[DFT-PBEsol] Cr3Si-type V3As: volume of the unit cell = 102.2 Å³, number of formula units Z = 2
[DFT-r2SCAN] NaTaS3 in C2/m: volume of the unit cell (Z = 4) = 375.4 Å³